Compound & Space group & Method & Result \\
\hline
orthorhombic Rb3IrO5 & Cmcm & r²SCAN & cell volume V (36 atoms) 681.8 Å³ \\
rhombohedral Ru2FeNiSi8 & R3m & r²SCAN & unit-cell volume (hexagonal axes) 496.7 Å³; number of atoms in the cell 36 \\
Ta2NbCN2 & Cm & GGA-PBE & unit cell volume 282.5 Å³; number of formula units Z 4 \\
HgZn4S3Se2 & Imm2 & Stillinger-Weber (force field) & unit cell volume 441.5 Å³; number of formula units Z 2 \\